Formula	Space group	Functional	Result
WTiSi2C4	P3m1	rev-vdW-DF2	average DOS within approximately ±0.2 eV of the Fermi level 0.297 states/eV per atom
hexagonal Ba2 Si6 Sr1	P6/mmm, hexagonal	r²SCAN	G-modulus 15.4 GPa; Young's modulus of elasticity 42.2 GPa; Poisson coefficient 0.37; mass density 4.01 g cm⁻³; bulk modulus 54.6 GPa; elastic anisotropy (universal index) 14